First-principles data

Crystal, Space group, Method, λ at the reflectance dip [nm], Reflectivity at the bottom of the spectral dip [%]
Ca5AuSi2, I4/mcm, r²SCAN, 590, 39
hexagonal InAuSr, "P-62m, no. 189", r²SCAN, 400, 42
orthorhombic ZnScGe, "Pnma, no. 62", r²SCAN, 440, 47
tetragonal PdNi2Zr, "P4/mmm, no. 123", r²SCAN, 480, 60